First-principles data

compound & symmetry & method & result & measured \\
\hline
F4 In2 Mg1 & C2/c & r2SCAN shifted to the HSE06 gap & refractive index at long wavelengths 2.15; electronic permittivity 4.60; refractive index at 589 nm 2.43; birefringence at long wavelengths 0.355; birefringence at 589 nm 0.689; onset of direct absorption at 1 per μm 2.30 eV & - \\
Cl6 Cs2 Na1 Rb3 & C2/m & r2SCAN+rVV10 shifted to the HSE06 gap & refractive index at long wavelengths 1.57; electronic permittivity 2.46; refractive index at 589 nm 1.58; birefringence at long wavelengths 0.002; birefringence at 589 nm 0.002; Abbe number 49 & - \\
As2 P1 & Cm & r2SCAN+rVV10 shifted to the HSE06 gap & refractive index at long wavelengths 3.54; electronic permittivity 12.5; refractive index at 589 nm 4.05; birefringence at long wavelengths 0.407; birefringence at 589 nm 0.511; onset of direct absorption at 1 per μm 1.09 eV & - \\
Al3 Ga1 N4 & Pm & r2SCAN shifted to the HSE06 gap & refractive index at long wavelengths 2.05; electronic permittivity 4.20; refractive index at 589 nm 2.09; birefringence at long wavelengths 0.034; birefringence at 589 nm 0.038; Abbe number 40 & - \\
Au1 Fr5 H4 & Immm & r2SCAN+rVV10 shifted to the HSE06 gap & refractive index at long wavelengths 1.94; electronic permittivity 3.76; refractive index at 589 nm 2.12; birefringence at long wavelengths 0.016; birefringence at 589 nm 0.040; onset of direct absorption at 1 per μm 2.27 eV & - \\
C$_{12}$H$_{10}$CuN$_6$O$_3$ & P$\bar{1}$ & r2SCAN+rVV10 shifted to the HSE06 gap & refractive index at long wavelengths 1.87; electronic permittivity 3.49; refractive index at 589 nm 1.93; birefringence at long wavelengths 0.579; birefringence at 589 nm 0.653; Abbe number 17 & - \\
Cs1 K1 Te1 & P4/nmm & r2SCAN+rVV10 shifted to the HSE06 gap & refractive index at long wavelengths 1.98; electronic permittivity 3.91; refractive index at 589 nm 2.10; birefringence at long wavelengths 0.046; birefringence at 589 nm 0.061; Abbe number 9.5 & - \\
Ca1 Cl6 Cr1 Cs1 & P312 & r2SCAN+U+rVV10 shifted to the HSE06 gap & refractive index at long wavelengths 1.66; electronic permittivity 2.75; refractive index at 589 nm 1.69; birefringence at long wavelengths 0.006; birefringence at 589 nm 0.007; Abbe number 31 & - \\
Hf2 S1 Se3 & P$\bar{3}$m1 & r2SCAN+rVV10 shifted to the HSE06 gap & refractive index at long wavelengths 3.03; electronic permittivity 9.18; refractive index at 589 nm 3.83; birefringence at long wavelengths 0.469; birefringence at 589 nm 0.807; onset of direct absorption at 1 per μm 1.58 eV & - \\
Mn1 Np1 O8 Y2 & C2/m & r2SCAN shifted to the HSE06 gap & refractive index at long wavelengths 2.12; electronic permittivity 4.51; refractive index at 589 nm 2.22; birefringence at long wavelengths 0.216; birefringence at 589 nm 0.237; onset of direct absorption at 1 per μm 2.71 eV & - \\
As2 Cs2 Ga2 O7 & Imm2 & r2SCAN shifted to the HSE06 gap & refractive index at long wavelengths 1.72; electronic permittivity 2.95; refractive index at 589 nm 1.75; birefringence at long wavelengths 0.037; birefringence at 589 nm 0.041; Abbe number 36 & - \\
Ba5 N1 O18 Re3 & P6$_3$cm & r2SCAN shifted to the HSE06 gap & refractive index at long wavelengths 1.98; electronic permittivity 3.90; refractive index at 589 nm 2.03; birefringence at long wavelengths 0.098; birefringence at 589 nm 0.112; Abbe number 26 & - \\
As2 Na3 Ra1 & Immm & r2SCAN+rVV10 shifted to the HSE06 gap & refractive index at long wavelengths 2.82; electronic permittivity 7.94; refractive index at 589 nm 3.35; birefringence at long wavelengths 0.182; birefringence at 589 nm 0.618; onset of direct absorption at 1 per μm 1.39 eV & - \\
Cs2 O6 Pb1 Se2 & R$\bar{3}$m & r2SCAN shifted to the HSE06 gap & refractive index at long wavelengths 1.85; electronic permittivity 3.41; refractive index at 589 nm 1.89; birefringence at long wavelengths 0.115; birefringence at 589 nm 0.125; Abbe number 31 & - \\
AgPb(BF4)F2 & P1 & r2SCAN+rVV10 shifted to the HSE06 gap & refractive index at long wavelengths 1.59; electronic permittivity 2.52; refractive index at 589 nm 1.61; birefringence at long wavelengths 0.032; birefringence at 589 nm 0.036; Abbe number 48 & - \\
H4 I1 P1 & P4/nmm & r2SCAN shifted to the HSE06 gap with spin–orbit coupling & refractive index at long wavelengths 2.04; electronic permittivity 4.14; refractive index at 589 nm 2.11; birefringence at long wavelengths 0.035; birefringence at 589 nm 0.040; Abbe number 19 & - \\
Ag1 S3 Sc1 Sn1 & Pnma & r2SCAN shifted to the HSE06 gap & refractive index at long wavelengths 2.91; electronic permittivity 8.49; refractive index at 589 nm 3.35; birefringence at long wavelengths 0.144; birefringence at 589 nm 0.203; onset of direct absorption at 1 per μm 2.33 eV & - \\
CaMg2AsP & P3m1 & r2SCAN shifted to the HSE06 gap & refractive index at long wavelengths 2.74; electronic permittivity 7.53; refractive index at 589 nm 3.06; birefringence at long wavelengths 0.060; birefringence at 589 nm 0.096; onset of direct absorption at 1 per μm 2.85 eV & - \\
Gd3CdAlS7 & P63 & r2SCAN shifted to the HSE06 gap & refractive index at long wavelengths 2.50; electronic permittivity 6.26; refractive index at 589 nm 2.64; birefringence at long wavelengths 0.020; birefringence at 589 nm 0.025; Abbe number 15 & - \\
C12H18N2O2 & P21/c & r2SCAN+rVV10 shifted to the HSE06 gap & refractive index at long wavelengths 1.68; electronic permittivity 2.82; refractive index at 589 nm 1.70; birefringence at long wavelengths 0.160; birefringence at 589 nm 0.174; Abbe number 53 & - \\
Os1 S1 Sb1 & P2$_1$/c & r2SCAN shifted to the HSE06 gap & refractive index at long wavelengths 3.77; electronic permittivity 14.2; refractive index at 589 nm 4.66; birefringence at long wavelengths 0.138; birefringence at 589 nm 0.710; onset of direct absorption at 1 per μm 2.11 eV & - \\
β-Sr$_2$CrO$_4$ & - & r2SCAN+U shifted to the HSE06 gap & refractive index at long wavelengths 1.90; electronic permittivity 3.61; refractive index at 589 nm 1.94; birefringence at long wavelengths 0.012; birefringence at 589 nm 0.011; Abbe number 29 & - \\
Eu1 H4 Zn1 & Pnma & r2SCAN shifted to the HSE06 gap & refractive index at long wavelengths 2.42; electronic permittivity 5.84; refractive index at 589 nm 2.98; birefringence at long wavelengths 0.063; birefringence at 589 nm 0.204; onset of direct absorption at 1 per μm 1.87 eV & - \\
C4H6N4O & P21/c & r2SCAN+rVV10 shifted to the HSE06 gap & refractive index at long wavelengths 1.83; electronic permittivity 3.36; refractive index at 589 nm 1.88; birefringence at long wavelengths 0.520; birefringence at 589 nm 0.586; Abbe number 23 & - \\
Ho1 Na2 Pm1 S4 & P2/m & r2SCAN shifted to the HSE06 gap & refractive index at long wavelengths 2.23; electronic permittivity 4.97; refractive index at 589 nm 2.34; birefringence at long wavelengths 0.122; birefringence at 589 nm 0.152; Abbe number 14 & - \\
C10H6CdN12 & I41/amd & r2SCAN+rVV10 shifted to the HSE06 gap & refractive index at long wavelengths 1.77; electronic permittivity 3.14; refractive index at 589 nm 1.82; birefringence at long wavelengths 0.296; birefringence at 589 nm 0.341; Abbe number 23 & - \\
O4 Rb4 Si1 & C2/c & r2SCAN shifted to the HSE06 gap & refractive index at long wavelengths 1.62; electronic permittivity 2.63; refractive index at 589 nm 1.64; birefringence at long wavelengths 0.002; birefringence at 589 nm 0.002; Abbe number 46 & - \\
ThPa2O7 & R-3m & r2SCAN shifted to the HSE06 gap & refractive index at long wavelengths 2.19; electronic permittivity 4.81; refractive index at 589 nm 2.25; birefringence at long wavelengths 0.003; birefringence at 589 nm 0.001; Abbe number 27 & - \\
Fe1 Rb1 S1 Se1 & C2/m & r2SCAN+rVV10 shifted to the HSE06 gap & refractive index at long wavelengths 2.38; electronic permittivity 5.65; refractive index at 589 nm 2.81; birefringence at long wavelengths 0.354; birefringence at 589 nm 0.618; onset of direct absorption at 1 per μm 2.28 eV & - \\
P1 Se4 Y1 & P2$_1$/c & r2SCAN+rVV10 shifted to the HSE06 gap & refractive index at long wavelengths 2.52; electronic permittivity 6.35; refractive index at 589 nm 2.73; birefringence at long wavelengths 0.176; birefringence at 589 nm 0.251; onset of direct absorption at 1 per μm 2.50 eV & - \\
Sc2Zr5O13 & R3 & r2SCAN shifted to the HSE06 gap & refractive index at long wavelengths 2.11; electronic permittivity 4.47; refractive index at 589 nm 2.15; birefringence at long wavelengths 0.005; birefringence at 589 nm 0.005; Abbe number 39 & - \\
Be1 Ca1 F4 & I4$_1$/amd & r2SCAN shifted to the HSE06 gap & refractive index at long wavelengths 1.40; electronic permittivity 1.97; refractive index at 589 nm 1.41; birefringence at long wavelengths 0.015; birefringence at 589 nm 0.015; Abbe number 120 & refractive index = 1.388 (at 589 nm, least principal value) \\